Calculated properties

We ran PET-MAD-S 1.6 (machine-learned potential) on ilmenite-type sodium bismuthate and found that its conventional cell volume (hexagonal axes, Z = 6) is 428.8 Å³.
We ran r²SCAN+rVV10 on ZnSnN2 [Pmc21] and found that its conventional cell volume is 106.6 Å³ and its number of atoms in the cell is 8.
When NbW2MoSe8 [No. 156] is calculated with PBE+D3(BJ), the conventional cell volume is 241.6 Å³ and the number of atoms in the cell is 12.
When ScInO3 [No. 148] is calculated with DFT (PBE), the conventional cell volume (hexagonal axes) is 381.2 Å³ and the number of atoms in the cell is 30.
When GeSb2S4 [No. 119] is calculated with DFT (PBEsol), the conventional cell volume (Z = 2) is 314.3 Å³.
We ran DFT (r2SCAN) on TaGaAl2 [No. 139] and found that its conventional cell volume (Z = 2) is 125.0 Å³ and its volume per atom is 15.63 Å³.
When K2TeS2 [No. 36] is calculated with HISS, the conventional cell volume (Z = 4) is 598.9 Å³.
When YV6Sn2Ge4 [P6/mmm] is calculated with DFT (r2SCAN), the conventional cell volume is 212.0 Å³ and the number of formula units Z is 1.
When Cu2AuSbSe4 [No. 121] is calculated with vdW-DF2, the conventional cell volume (Z = 2) is 440.8 Å³.
We ran PET-MAD-S 1.6+D3(BJ) (machine-learned potential) on Ba2Ag2SeTeCl2 [P4mm] and found that its conventional cell volume (Z = 1) is 219.2 Å³ and its volume per atom is 27.40 Å³.
When GeInSbSe [No. 156] is calculated with r²SCAN+D3(BJ), the conventional cell volume is 118.6 Å³, the number of formula units Z is 1 and the volume per atom is 29.64 Å³.
We ran DFT (r2SCAN) on Ba4BiAsO [No. 107] and found that its conventional cell volume is 500.6 Å³ and its number of atoms in the cell is 14.
We ran SevenNet-0 (machine-learned potential) on Ag2TaNbO6 [No. 146] and found that its conventional cell volume (hexagonal axes) is 380.9 Å³ and its number of formula units Z is 3.
We ran PET-OMAD-S (machine-learned potential) on Sr4Ag3AuP2Sb2 [No. 44] and found that its conventional cell volume is 602.2 Å³, its number of atoms in the cell is 24 and its volume per atom is 25.09 Å³.
When Cs3SbBr6 [No. 148] is calculated with r²SCAN+rVV10, the conventional cell volume (hexagonal axes, Z = 3) is 1290 Å³.
We ran r²SCAN+rVV10 on Hg3Nb2O2F8 [Cm] and found that its conventional cell volume is 507.0 Å³ and its number of atoms in the cell is 30.
When rutile niobium dioxide is calculated with MACE-MPA-0 (machine-learned potential), the conventional cell volume (6 atoms) is 73.36 Å³.
When diamond cubic silicon is calculated with MEAM (force field), the conventional cell volume (8 atoms) is 159.8 Å³.
When ordered CsIn0.5Ga0.5H2 [No. 38] is calculated with DFT (PBEsol), the conventional cell volume is 375.6 Å³ and the number of atoms in the cell is 16.
When RbFeGeO4 [No. 62] is calculated with PBE+U, the conventional cell volume (Z = 4) is 520.2 Å³.
When BiZnCoO5 [No. 14] is calculated with r²SCAN+U, the conventional cell volume (32 atoms) is 436.2 Å³ and the volume per atom is 13.63 Å³.
When Rh3Cu6In2Sn [No. 12] is calculated with DFT (r2SCAN), the conventional cell volume (24 atoms) is 340.7 Å³.
When fcc nickel is calculated with DFT (PBE), the conventional cell volume (4 atoms) is 43.56 Å³ and the volume per atom is 10.89 Å³.
We ran DFT (r2SCAN) on YScCS [No. 160] and found that its conventional cell volume (hexagonal axes) is 205.5 Å³ and its number of formula units Z is 3.